Calculated properties

We ran HSE06+SOC on p-type carriers in tetragonal LiBeAs in P4/nmm and found that its 600 K Seebeck coefficient when doped to 1e+18 carriers per cubic centimeter is 608 μV/K, its 600 K Seebeck coefficient when doped to 1e+19 carriers per cubic centimeter is 411 μV/K, its 600 K Seebeck coefficient when doped to 1e+20 carriers per cubic centimeter is 222 μV/K and its 600 K Seebeck coefficient when doped to 1e+21 carriers per cubic centimeter is 72 μV/K.
When p-type carriers in orthorhombic Ta$_{2}$O$_{5}$ in Pmma is calculated with HSE06+SOC, the 600 K Seebeck coefficient when doped to 1e+18 carriers per cubic centimeter is 680 μV/K, the 600 K Seebeck coefficient when doped to 1e+19 carriers per cubic centimeter is 482 μV/K, the 600 K Seebeck coefficient when doped to 1e+20 carriers per cubic centimeter is 288 μV/K and the 600 K Seebeck coefficient when doped to 1e+21 carriers per cubic centimeter is 129 μV/K.
When n-type carriers in cubic ScGaF$_{6}$ in Fm-3m is calculated with r2SCAN+SOC (remark: The electrons are so heavy that they may hop rather than move in bands, which the calculation assumes), the 600 K Seebeck coefficient when doped to 1e+18 carriers per cubic centimeter is -942 μV/K, the 600 K Seebeck coefficient when doped to 1e+19 carriers per cubic centimeter is -744 μV/K, the 600 K Seebeck coefficient when doped to 1e+20 carriers per cubic centimeter is -546 μV/K and the 600 K Seebeck coefficient when doped to 1e+21 carriers per cubic centimeter is -346 μV/K.
When electrons in LiAlGe in F-43m is calculated with HSE06+SOC, the 600 K Seebeck coefficient when doped to 1e+18 carriers per cubic centimeter is -173 μV/K, the 600 K Seebeck coefficient when doped to 1e+19 carriers per cubic centimeter is -309 μV/K and the 600 K Seebeck coefficient when doped to 1e+20 carriers per cubic centimeter is -142 μV/K.
When p-type carriers in tetragonal ordered In$_{0.5}$Ga$_{0.5}$S in I4/mcm is calculated with HSE06+SOC, the 600 K Seebeck coefficient when doped to 1e+18 carriers per cubic centimeter is -14 μV/K, the 600 K Seebeck coefficient when doped to 1e+19 carriers per cubic centimeter is 36 μV/K, the 600 K Seebeck coefficient when doped to 1e+20 carriers per cubic centimeter is 190 μV/K and the 600 K Seebeck coefficient when doped to 1e+21 carriers per cubic centimeter is 80 μV/K.
When p-type carriers in rhombohedral CuScO$_{2}$ is calculated with r2SCAN+SOC, the 600 K Seebeck coefficient when doped to 1e+18 carriers per cubic centimeter is 854 μV/K, the 600 K Seebeck coefficient when doped to 1e+19 carriers per cubic centimeter is 655 μV/K, the 600 K Seebeck coefficient when doped to 1e+20 carriers per cubic centimeter is 457 μV/K and the 600 K Seebeck coefficient when doped to 1e+21 carriers per cubic centimeter is 258 μV/K.
When n-type carriers in orthorhombic SrZrF$_{6}$ in Cmme is calculated with HSE06+SOC (remark: The electrons are so heavy that they may hop rather than move in bands, which the calculation assumes), the 600 K Seebeck coefficient when doped to 1e+18 carriers per cubic centimeter is -810 μV/K, the 600 K Seebeck coefficient when doped to 1e+19 carriers per cubic centimeter is -611 μV/K, the 600 K Seebeck coefficient when doped to 1e+20 carriers per cubic centimeter is -413 μV/K and the 600 K Seebeck coefficient when doped to 1e+21 carriers per cubic centimeter is -212 μV/K.
We ran r2SCAN+SOC on p-type carriers in monoclinic ordered CdSnSb$_{1.5}$P$_{0.5}$ in C2 (remark: The undoped crystal's own electrons and holes change the coefficient by 10 μV/K or more up to 10¹⁸ per cm³ at 300 K, up to 10¹⁹ at 600 K and up to 10²⁰ at 900 K, and the second set's often at heavier doping and lower temperature too. Those values, of which some even have their sign reversed, hang on the gap, and on giving electrons and holes the same relaxation time. r2SCAN usually makes a gap too narrow. HSE06 gives these bands a gap of 0.26 eV) and found that its 600 K Seebeck coefficient when doped to 1e+21 carriers per cubic centimeter is 62 μV/K.
We ran r2SCAN+SOC on n-type carriers in orthorhombic VO(AsO$_{4}$) in Pnma (remark: The electrons are so heavy that they may hop rather than move in bands, which the calculation assumes) and found that its 600 K Seebeck coefficient when doped to 1e+18 carriers per cubic centimeter is -777 μV/K, its 600 K Seebeck coefficient when doped to 1e+19 carriers per cubic centimeter is -579 μV/K, its 600 K Seebeck coefficient when doped to 1e+20 carriers per cubic centimeter is -380 μV/K and its 600 K Seebeck coefficient when doped to 1e+21 carriers per cubic centimeter is -180 μV/K.
We ran r2SCAN+SOC on p-type carriers in orthorhombic MgAlON in Pca2$_{1}$ and found that its 600 K Seebeck coefficient when doped to 1e+18 carriers per cubic centimeter is 695 μV/K, its 600 K Seebeck coefficient when doped to 1e+19 carriers per cubic centimeter is 497 μV/K, its 600 K Seebeck coefficient when doped to 1e+20 carriers per cubic centimeter is 299 μV/K and its 600 K Seebeck coefficient when doped to 1e+21 carriers per cubic centimeter is 110 μV/K.
We ran r2SCAN+SOC on n-type carriers in triclinic BaSbSe$_{2}$F in P-1 and found that its 600 K Seebeck coefficient when doped to 1e+18 carriers per cubic centimeter is -567 μV/K, its 600 K Seebeck coefficient when doped to 1e+19 carriers per cubic centimeter is -370 μV/K, its 600 K Seebeck coefficient when doped to 1e+20 carriers per cubic centimeter is -186 μV/K and its 600 K Seebeck coefficient when doped to 1e+21 carriers per cubic centimeter is -83 μV/K.
When n-type carriers in monoclinic KLiPO$_{3}$F·H$_{2}$O in P2$_{1}$/c is calculated with HSE06+SOC, the 600 K Seebeck coefficient when doped to 1e+18 carriers per cubic centimeter is -505 μV/K, the 600 K Seebeck coefficient when doped to 1e+19 carriers per cubic centimeter is -309 μV/K and the 600 K Seebeck coefficient when doped to 1e+20 carriers per cubic centimeter is -133 μV/K.
We ran r2SCAN+SOC on p-type carriers in rock-salt CaPo (remark: The undoped crystal's own electrons and holes change the coefficient by 10 μV/K or more up to 10¹⁸ per cm³ at 900 K, and the second set's often at heavier doping and lower temperature too. Those values hang on the gap, and on giving electrons and holes the same relaxation time. r2SCAN usually makes a gap too narrow. HSE06 gives these bands a gap of 1.21 eV) and found that its 600 K Seebeck coefficient when doped to 1e+18 carriers per cubic centimeter is 493 μV/K, its 600 K Seebeck coefficient when doped to 1e+19 carriers per cubic centimeter is 298 μV/K and its 600 K Seebeck coefficient when doped to 1e+20 carriers per cubic centimeter is 126 μV/K.
We ran HSE06+SOC on holes in LuCuO2 in P63/mmc and found that its 600 K Seebeck coefficient when doped to 1e+18 carriers per cubic centimeter is 837 μV/K, its 600 K Seebeck coefficient when doped to 1e+19 carriers per cubic centimeter is 639 μV/K, its 600 K Seebeck coefficient when doped to 1e+20 carriers per cubic centimeter is 440 μV/K and its 600 K Seebeck coefficient when doped to 1e+21 carriers per cubic centimeter is 242 μV/K.
We ran r2SCAN+SOC on p-type carriers in tetragonal SiO$_{2}$ in I-42d and found that its 600 K Seebeck coefficient when doped to 1e+18 carriers per cubic centimeter is 848 μV/K, its 600 K Seebeck coefficient when doped to 1e+19 carriers per cubic centimeter is 649 μV/K, its 600 K Seebeck coefficient when doped to 1e+20 carriers per cubic centimeter is 452 μV/K and its 600 K Seebeck coefficient when doped to 1e+21 carriers per cubic centimeter is 261 μV/K.
We ran HSE06+SOC on p-type carriers in orthorhombic Sr$_{2}$Nb$_{2}$O$_{7}$ in Cmcm and found that its 600 K Seebeck coefficient when doped to 1e+18 carriers per cubic centimeter is 782 μV/K, its 600 K Seebeck coefficient when doped to 1e+19 carriers per cubic centimeter is 583 μV/K, its 600 K Seebeck coefficient when doped to 1e+20 carriers per cubic centimeter is 385 μV/K and its 600 K Seebeck coefficient when doped to 1e+21 carriers per cubic centimeter is 190 μV/K.